Calculated properties

| Crystal | Symmetry | System | Functional | Remark | Result |
|---|---|---|---|---|---|
| LiLa2AuO2Se2 | P-4m2 | +2.4% biaxial strain in the (001) plane | r2SCAN+D3(BJ)-ATM | - | lowest optical phonon at the zone centre (negative if imaginary) 18.96 cm⁻¹; mean electronic relative permittivity 6.911; long-wavelength refractive index (mean over directions) 2.629 |
| κ-Zr₉Mo₄B(101̄0) | - | outermost layer 2 Zr, subsurface 2 Zr and B | r2SCAN | - | work function 3.42 eV |
| Y₂Be₂GeO₇ | #113 | at 600 K | r2SCAN | - | lattice thermal conductivity (a) 2.9 W/(m K); lattice thermal conductivity (b) 2.9 W/(m K); lattice thermal conductivity (c) 3.0 W/(m K) |
| PtS₂ monolayer/Td-WTe₂ interface | - | - | r2SCAN+rVV10 | - | unrelaxed work of separation 0.308 J/m²; spacing 3.111 Å; work function of the contact 4.686 eV; change of vacuum level on adding the sheet 0.236 eV |
| YMg3Au4 | P4/mmm | - | r2SCAN | - | states at Fermi level with spin-orbit coupling 0.40 per eV per atom |
| VWNi₆ | #123 | - | r2SCAN | the magnetic order is undecided | largest atomic moment 0.49 μB; magnetisation 0.00 T; size of the spin polarisation at Fermi level 0.00 %; lead of parallel spins over the best other order -3 meV per magnetic atom |
| Co₄Fe₂AlGa | #59 | 2 + 2 superlattice | PBEsol | - | density of states within about 0.4 eV of the Fermi level 0.498 states/eV per atom; spin polarisation near the Fermi level -12.66 %; largest spin moment on one atom 2.717 μB; magnetocrystalline anisotropy (positive for an easy axis) 0.001 meV/atom; magnetocrystalline anisotropy per volume (positive for an easy axis) 0.012 MJ/m³; orbital moment of the most magnetic element 0.051 μB |
| CuAgZn2 | I-4m2 | - | r2SCAN | - | volume 14.1 Å³/atom |
| Ru₃CuGa₄ | #47 | - | r2SCAN | - | unscreened plasma energy of free electrons 4.30 eV; least unscreened plasma energy over polarisations 3.52 eV; lowest plasmon 19.44 eV; sunlight absorbed by an opaque piece 47 %; daylight through a 10 nm film 25 %; width of hyperbolic range 0.00 eV |
| Sc₈Ni₂In | #12 | - | r2SCAN | - | volume 21.6 Å³/atom |
| Zr₂Cd₃Ga | #69 | - | MACE-MPA-0 (machine-learned potential) | - | volume 20.3 Å³/atom |
| Au₈GaAl₂ | #12 | - | r2SCAN | - | mean Bader charge (Au) -0.59 e; mean Bader charge (Ga) 0.75 e; mean Bader charge (Al) 2.00 e |
| Zr₂MoSi₂(201) | #127 | - | r2SCAN | - | surface energy 2.18 J/m2 |
| C₁₅H₁₆ClCuN₃O₂ | #2 | - | r2SCAN+rVV10 | - | hole mass (at 10° from c) 28 m_e; hole mass (at 5° from b) 33 m_e |
| Sc₃NTe₃ | #14 | - | r2SCAN | - | mean Bader charge (Sc) 1.77 e; mean Bader charge (N) -1.76 e; mean Bader charge (Te) -1.19 e |
| K2MnPO3F4 | P21/c | - | r2SCAN+U | - | mean field temperature 62 K; Curie Weiss temperature -63 K; magnon bandwidth 8.0 meV; fastest magnon speed 4.6 km/s; slowest magnon speed 0.11 km/s |
| germanium diselenide | #43 | F replacing Se, site 16b at 0.06 0.13 0.67 | r2SCAN+rVV10 with HSE06 band edges | - | transition level above valence band (+1/0) 1.29 eV; transition level below conduction band (+1/0) 1.19 eV; transition level above valence band (0/-1) 1.38 eV; transition level below conduction band (0/-1) 1.10 eV |
| Ti₄CoSn | #124 | - | r2SCAN | - | electrons per atom (filled shells, Ti 3d) 2.9; band centre from the Fermi level (filled shells, Ti 3d) -1.37 eV; electrons per atom (filled shells, Co 3d) 7.9; band centre from the Fermi level (filled shells, Co 3d) -2.38 eV; electrons per atom (filled shells, Sn 5s) 1.3; band centre from the Fermi level (filled shells, Sn 5s) -8.20 eV |
| cubic PbF₂(111)/orthorhombic CuSbS₂(001) stack | - | - | r2SCAN+rVV10 with HSE06 band edges | - | valence offset (film less substrate) -1.85 eV; conduction offset (film less substrate) 1.94 eV |
| Zr₁₀Sn₇ | #162 | - | r2SCAN | - | nearest neighbours (Zr–Sn) 2.81 Å; nearest neighbours (Zr–Zr) 2.97 Å |
| NiIrPt₂ | #65 | - | r2SCAN | - | states at Fermi level with spin-orbit coupling 0.78 per eV per atom; cohesive energy with spin-orbit coupling 5.36 eV/atom |
| Re₂Co₂Pd₂GaAl | #115 | - | PBEsol+DMFT | - | largest lasting moment of a d shell in the paramagnet 0.621 μB; largest instantaneous moment of a d shell 1.546 μB; mass enhancement of the quasiparticles 1.454 |
| Pd₂SiS₄ | #129 | - | rev-vdW-DF2 | - | volume 20.5 Å³/atom |
| BaZn₂Bi₂ | #139 | - | r2SCAN | - | lattice constant a 5.073 Å; lattice constant c 11.02 Å; density 8.032 g/cm³; mean distance to the nearest neighbour 2.910 Å; mean distance from Ba to its 16 nearest neighbours 3.767 Å |